Calculated properties

compound; space group; method; remark; result
SrCa₂MnBr₈; P2/m; r²SCAN+U+rVV10; -; total spin moment 0.00 μB/formula unit
DyRu₂Si₂; I4/mmm; r2SCAN meta-GGA; other calculations of this phase find no net moment; total spin moment 4.80 μB per formula unit
CoCu; P-6m2; r2SCAN meta-GGA; -; net moment 1.8 μB/formula unit
Ta₂V; Cmmm; r²SCAN+rVV10; the magnetic order is undecided; magnetic moment 0.00 μB/formula unit
KNiO2; Pbca; r²SCAN+U; -; net moment per formula unit 0.00 μB
HfZrCu; P4/nmm; r2SCAN meta-GGA; -; total spin moment per formula unit 0.00 μB
K₂Np₃SnS₈; R3m; r²SCAN+rVV10; -; magnetic moment 0.00 μB per formula unit
NaZn(SO₄)F; C2/c; r²SCAN+U; -; magnetic moment per formula unit 0.00 μB